Computed values

linear response in r2SCAN run on Ti₃Ru₃AsP₂ (P6̄2m), spin-orbit: if heavy finished: electron-phonon coupling λ = 0.99